r2SCAN+rVV10 run on SnAg2Te2S [Cmc21, orthorhombic] finished: interband spacing to the next-higher band at the electron band edge = 0.87 eV, minimum splitting between the top two valence bands near the VBM = 0.10 eV, minimum eigenvalue of the hole effective-mass tensor = 0.88 m_0, hole effective mass in the heaviest direction = 1.50 m_0, depth of the highest opposite-spin valence state below the valence band maximum = 0.00 eV, separation ΔE between the top valence band and the next lower band at the hole band edge = 0.29 eV
DFT (r2SCAN) run on GaRh2La [Pmmn, orthorhombic] finished: single-crystal elastic constant C11 = 183 GPa, single-crystal elastic constant C12 = 57.5 GPa, single-crystal elastic constant C13 = 84.9 GPa, single-crystal elastic constant C22 = 151 GPa, single-crystal elastic constant C23 = 80.2 GPa, single-crystal elastic constant C33 = 114 GPa